Calculated properties

47.1Ta2O5–52.9HfO2 glass (mol%)
functional: r2SCAN meta-GGA
remark: a learned potential made the glass
low-frequency dielectric constant: 16.295

27.9Al2O3–39.5SiO2–24.5GeO2–8.2B2O3 glass (mol%)
functional: r2SCAN meta-GGA
remark: a learned potential made the glass
low-frequency dielectric constant: 6.029